Computed values

Calculations on UCo2Ge2 (space group I4/mmm) with PBEsol+SOC yield a magnetic moment of 2.28 μB/formula unit.

With HSE06, we obtain for rhombohedral SrLa₂RuO₆ (space group R-3, rhombohedral) (remark: another spin order may be lower) a magnetic moment of 2.0 μB/formula unit.